Computed values

crystal  space group  method  result
Ta5Si3B  P6_3/mcm  r²SCAN  volume of the unit cell 261.5 Å³; number of formula units Z 2
GaZn3Au4Ca2  P-4m2  PBEsol  volume of the unit cell 195.5 Å³; number of formula units Z 1
BiHgNa3  R3m  r²SCAN+rVV10  volume of the unit cell (hexagonal axes) 393.8 Å³; number of atoms in the cell 15; volume per atom 26.25 Å³
YTe3  Cmcm  r²SCAN0  volume of the unit cell 484.5 Å³; number of atoms in the cell 16
Cd3Au4Sc2  P-3m1  PBEsol  volume of the unit cell 167.7 Å³; number of formula units Z 1
GaAu2RuSc4  R-3m  HSE06  volume of the unit cell (hexagonal axes, 24 atoms) 444.9 Å³
Pt7Mg3  C2/m  r²SCAN  volume of the unit cell (Z = 2) 305.8 Å³
TaAlPt4  F-43m  r²SCAN+rVV10  volume of the unit cell 390.5 Å³; number of atoms in the cell 24